formula & symmetry & theory & surface energy γ of the lowest-energy face in its most stable termination [J/m2] & electron work function for the energetically most favorable surface orientation and termination [eV] \\
\hline
Ga$_{3}$Ge & Fm$\bar{3}$m & r²SCAN & 0.31 & 4.21 \\
LaY$_{2}$O$_{4}$ & R$\bar{3}$m & r2SCAN+rVV10 & 1.21 & 3.71 \\
Hf2Zr2Co2In5 & P2/m & r²SCAN & 0.93 & 4.09 \\